Calculated properties

Ti6PtGe (F4132); r²SCAN; unit-cell volume 1020 Å³; number of atoms in the cell 64; volume per atom 15.93 Å³